tetragonal CSe2 (space group P42/mnm), at 0.5 GPa, started as P42/mnm; r²SCAN (remark: doubtful: it includes the strain energy of another functional's geometry); enthalpy with the Cmce phase taken as zero: 20.60 meV per atom